DFT results

crystal; space group; method; optical anisotropy Δn; RI
Na2BeSe2; Ibam; r²SCAN, of the electrons alone; 0.126; 2.057